DFT results

At the r2SCAN+rVV10 level, AuCr₂Te₄ (space group Fd3̄m) (remark: metallic, and in good metals electrons carry most of the heat) shows a ratio of bulk modulus to shear modulus of 3.87, a longitudinal wave speed cL of 3.49 km s⁻¹, a shear wave velocity of 1.53 km s⁻¹, a Debye velocity of 1.73 km s⁻¹, a Debye temperature θD of 173 K and a minimal lattice thermal conductivity (k_min) of 0.41 W m⁻¹ K⁻¹.
According to r2SCAN, InTa2Se2S2 (space group Imm2) (remark: metallic, and in good metals electrons carry most of the heat) has a ratio of bulk modulus to shear modulus of 1.81, a longitudinal wave speed cL of 3.45 km s⁻¹, a shear wave velocity of 1.95 km s⁻¹, a Debye velocity of 2.17 km s⁻¹, a Debye temperature θD of 226 K and a minimal lattice thermal conductivity (k_min) of 0.50 W m⁻¹ K⁻¹.